Simulation summary

compound & space group & theory & E_vac − EF [eV] \\
\hline
(0001) Ta2In2C surface & #164 & DFT (r2SCAN) & 4.2 \\